Calculated properties

[r2SCAN] Cu3Bi4SrO12 (Im-3, cubic): d(log moment)/d(log volume) = -0.98, incompressibility K = 147 GPa
[r2SCAN] EuAuAl (Pnma): d(log moment)/d(log volume) = 0.04, incompressibility K = 71.4 GPa
[r2SCAN] LaCu3O4 (Pm-3n): d(log moment)/d(log volume) = 0.39, incompressibility K = 164 GPa
[r2SCAN] Co11Tm3B4 (P6/mmm, hexagonal) (remark: 4f moments left out): d(log moment)/d(log volume) = 1.32, incompressibility K = 186 GPa
[r2SCAN] AlMgBa2 (Cmcm, orthorhombic): d(log moment)/d(log volume) = 1.73, incompressibility K = 22.2 GPa
[r2SCAN] BiSrTeO6 (P-31c, trigonal): d(log moment)/d(log volume) = -0.02, incompressibility K = 72.2 GPa
[r2SCAN] Y3FeAl3Ge2 (P-62m): d(log moment)/d(log volume) = 1.27, incompressibility K = 89.5 GPa
[r2SCAN] Co3Ti2Y (P4/mmm, tetragonal): d(log moment)/d(log volume) = 1.87, incompressibility K = 125 GPa
[r2SCAN] RuYbB4 (Pbam, orthorhombic): d(log moment)/d(log volume) = 2.05, incompressibility K = 221 GPa
[r2SCAN] Mn13Si3 (P4mm, tetragonal): d(log moment)/d(log volume) = 1.45, incompressibility K = 94.6 GPa
[r2SCAN] HfCrAgSe4 (Imma, orthorhombic): d(log moment)/d(log volume) = 0.53, incompressibility K = 68.8 GPa
[r2SCAN] Mn2Ca2P2N (C2/m, monoclinic): d(log moment)/d(log volume) = 0.88, incompressibility K = 70.2 GPa